When NaCaFe2Si4O12 in P1 is calculated with r2SCAN+U, the density of states effective mass for electrons is 26 m_e, the conduction band effective density of states Nc at 300 K is 3.4e+21 per cm³, the gap to the next-higher conduction band in the same spin channel is 0.09 eV, the density of states effective mass of holes is 25 m_e, the valence band effective density of states Nv at 300 K is 3.1e+21 per cm³ and the separation of the two highest valence bands in the VBM spin channel is 1.31 eV.

We ran r2SCAN+rVV10 on CsTb5S8 in C2/m, monoclinic and found that its density of states effective mass for electrons is 0.93 m_e, its conduction band effective density of states Nc at 300 K is 2.2e+19 per cm³, its energy separation to the next conduction band is 0.39 eV, its mh is 1.5 m_e, its density of states effective mass of holes is 2.3 m_e and its valence band effective density of states Nv at 300 K is 8.6e+19 per cm³.